{"compound": "HfZrN2O", "space_group": "No. 107", "method": "HSE06", "volume [Å³ per atom]": 17.4}
{"compound": "SnSb3", "space_group": "No. 25", "method": "SCAN+rVV10", "N(E) within ~0.4 eV of E_F [states/eV per atom]": 0.441}
{"compound": "Si0.82P0.18O2.09 glass", "method": "r2SCAN", "remark": "a learned potential made the glass", "static k value": 4.058}
{"compound": "K3NiPd3O8", "space_group": "No. 12", "method": "r²SCAN+U shifted to the HSE06 gap", "computed absorption onset relative to the band gap [eV]": 0.06, "energy at which direct absorption first reaches 10 per micrometre [eV]": 3.47, "direct-transition absorption coefficient α(589 nm) [per μm]": 0.00, "limiting efficiency of a 0.5-micrometre-thick solar cell based on the direct absorption spectrum [%]": 15.6}
{"compound": "Tm2B5C", "space_group": "No. 26", "method": "PBEsol", "mass density [g cm⁻³]": 7.99, "energy relative to the most stable decomposition products [meV/atom]": 85, "DOS at the Fermi level [per eV per atom]": 0.25}
{"compound": "TiV5Sn2", "space_group": "No. 115", "method": "r2SCAN", "remark": "metallic, and in good metals electrons carry most of the heat", "B/G ratio": 1.88, "longitudinal speed of sound [km s⁻¹]": 5.37, "transverse elastic wave velocity v_t [km s⁻¹]": 3.00, "mean sound velocity v_m [km s⁻¹]": 3.34, "Debye temp. [K]": 392, "minimum lattice thermal conductivity [W/mK]": 0.99}
{"compound": "Ca5Ge3", "space_group": "No. 140", "method": "r2SCAN", "elastic stiffness C11 [GPa]": 87.2, "elastic stiffness C12 [GPa]": 24.6, "elastic stiffness C13 [GPa]": 23.7, "elastic stiffness C33 [GPa]": 60.1, "elastic stiffness C44 [GPa]": 28.6, "elastic stiffness C66 [GPa]": 46.3}
{"compound": "PbCl3", "space_group": "Pmmn", "method": "r²SCAN+rVV10", "formation enthalpy [eV/atom]": -1.04}
{"compound": "NH4SmHP3O10", "space_group": "P-1", "method": "HSE06", "remark": "4f levels left out", "computed minimum direct band gap [eV]": 7.61}
{"compound": "O0.6Al0.4 glass", "system": "Tl at the Al position, mean over sites", "method": "HSE06", "remark": "this method failed its lab check; a learned potential made the glass; the carrier often lies away from the defect", "donor level (+/0) above E_v [eV]": 0.66, "donor ionization energy (+/0) [eV]": 4.80}
{"compound": "LaZnIn2", "space_group": "No. 63", "method": "r2SCAN", "unscreened intraband plasma energy [eV]": 2.46, "lowest principal unscreened plasma frequency [eV]": 2.17, "lowest bulk plasmon energy [eV]": 11.90, "solar absorptance at zero transmittance [%]": 39, "visible transmittance T_vis at a film thickness of 10 nm [%]": 16, "bandwidth of hyperbolic dispersion [eV]": 0.00}
{"compound": "PtAg3", "space_group": "Pm-3m", "system": "+3% uniaxial strain along [111]", "method": "PBEsol", "volume [Å³ per atom]": 16.3}
{"compound": "Co2Fe3Nb(PO4)6", "space_group": "No. 146", "method": "r²SCAN+U", "volume [Å³ per atom]": 12.2}
{"compound": "TlScGa2Br6", "space_group": "No. 146", "method": "r²SCAN+rVV10", "DOS effective mass m_d* of the conduction band [m_0]": 5.4, "effective conduction band density of states (300 K) [per cm³]": 3.1e+20, "energy of the next conduction band above the lowest one [eV]": 0.02, "valence-band hole effective mass [m_0]": 1.0, "m*_DOS,h [m_0]": 1.0, "valence-band effective DOS at 300 K [per cm³]": 2.5e+19}
{"compound": "BiCrO4", "space_group": "Fddd", "method": "r²SCAN+U", "unsigned on-site spin magnetic moment (Cr, w/ SOC) [μB]": 0.83, "total m_s (with SOC) [μB per formula unit]": 0.99}
{"compound": "Mg3N2", "space_group": "No. 167", "method": "r2SCAN", "static dielectric constant ε_0": 11.8}